Crystal & Space group & Theory & Result \\
\hline
Al3AuCu2Zr3 & P-62m & DFT (r2SCAN) & Im ε_inter at ħω = 3 eV 14; Im ε_inter at ħω = 5 eV 11 \\
ZnCu3Pt2 & Cmmm & DFT (r2SCAN) & Im ε_inter at ħω = 0.5 eV 36; Im ε_inter at ħω = 0.75 eV 33; Im ε_inter at ħω = 1 eV 31; Im ε_inter at ħω = 1.25 eV 32; Im ε_inter at ħω = 1.5 eV 25; Im ε_inter at ħω = 2 eV 19 \\